compound	symmetry	case	functional	remark	result
L12 TaCo3	Pm-3m	+1.5% shear deformation between [001] and [110]	PBEsol+DMFT	-	electronic heat capacity coefficient γ 11.544 mJ/(mol K²)
Sr2FeCoN4	Cmc2_1	-	PBEsol+DMFT	-	electronic heat capacity coefficient γ 12.136 mJ/(mol K²)
Ca0.7Mg0.3 glass	-	-	r²SCAN	a learned potential made the glass	states at Fermi level 0.96 per eV per atom; bare Sommerfeld coefficient 2.8 ×10⁻⁴ k_B/K per atom
Mg12RhZn6	R-3	-	r²SCAN	-	energy above hull 47 meV/atom; cohesive energy 1.95 eV/atom; states at Fermi level 0.32 per eV per atom; unenhanced Sommerfeld coefficient 14.1 mJ/(mol K²); density 3.69 g/cm³
Ba2MnTaO6	I4/mmm	-	r²SCAN+U	-	isochoric heat capacity (50 K) 39 J/(mol K); isochoric heat capacity (100 K) 97 J/(mol K); isochoric heat capacity (200 K) 170 J/(mol K); isochoric heat capacity (298 K) 203 J/(mol K); isochoric heat capacity (600 K) 235 J/(mol K); isochoric heat capacity (1000 K) 244 J/(mol K)
La2YAlC	P4/mmm	-	r²SCAN	-	energy above hull 61 meV/atom; cohesive energy 4.97 eV/atom; states at Fermi level 0.42 per eV per atom; unenhanced Sommerfeld coefficient 5.00 mJ/(mol K²); density 5.01 g/cm³
Ni(BF4)F	C2/c	-	harmonic phonons (r²SCAN+U, with PBEsol+U's Born charges)	-	ratio of the lowest phonon gap's upper edge to its lower (1 if there is no gap) by r2SCAN+U 1.19; zero-point energy by r2SCAN+U 76.9 meV per atom; vibrational entropy at 298 K by r2SCAN+U 148.4 J/(mol K); harmonic heat capacity at 298 K by r2SCAN+U 124.6 J/(mol K)
ZrTi2Co	Pnma	-	r²SCAN	-	energy above hull 84 meV/atom; cohesive energy 5.07 eV/atom; states at Fermi level 0.98 per eV per atom; unenhanced Sommerfeld coefficient 9.24 mJ/(mol K²); density 6.07 g/cm³
CuZr2Sb3	P-4m2	-	GGA-PBEsol	-	lowest optical phonon at the zone centre (negative if imaginary) 69.17 cm⁻¹; mean linear thermal expansion coefficient at 300 K 10.90 10⁻⁶/K; mean Grüneisen parameter at 300 K 1.790; heat capacity at constant pressure at 300 K 148.98 J/(mol K); entropy at 298.15 K 229.26 J/(mol K)
SrGeTeO6	P312	-	r²SCAN	-	vibrational entropy (50 K) 11.7 J/(mol K); vibrational entropy (100 K) 40.5 J/(mol K); vibrational entropy (200 K) 104.4 J/(mol K); vibrational entropy (298 K) 162.0 J/(mol K); vibrational entropy (600 K) 292.5 J/(mol K); vibrational entropy (1000 K) 400.5 J/(mol K)
Cu2Sn	P4/nmm	-	r²SCAN	-	energy above hull 39 meV/atom; cohesive energy 3.64 eV/atom; states at Fermi level 0.32 per eV per atom; unenhanced Sommerfeld coefficient 2.25 mJ/(mol K²); density 8.67 g/cm³; formation energy with spin-orbit coupling 0.041 eV/atom
Tm4Ni2C5	Pmm2	-	PBEsol+DMFT at 600 K with a fixed double counting	4f levels left out	magnetic ions' share of the states at the poorer edge of the gap by DMFT, taken as 0 if there is no gap or a wide band sets it 0.00 %; electronic heat capacity coefficient by DMFT 6.2 mJ/(mol K²)
BaNi2Rh	Pmmn	-	r²SCAN	-	energy above hull 58 meV/atom; cohesive energy 4.25 eV/atom; states at Fermi level 0.65 per eV per atom; unenhanced Sommerfeld coefficient 6.08 mJ/(mol K²); density 7.17 g/cm³
MoCo3	Pmmn	(100) facet, 8.0-Å-thick slab	PBEsol+DMFT	-	electronic heat capacity coefficient γ 35.336 mJ/(mol K²)
AgZn phase	-	-	r²SCAN	-	volume change on forming from the elements -2.30 %; heat of formation -5.98 kJ/mol; energy above competing phases -0.40 kJ/mol
RhRu7	Fm-3m	-	PBEsol+DMFT	-	electronic heat capacity coefficient γ 23.784 mJ/(mol K²)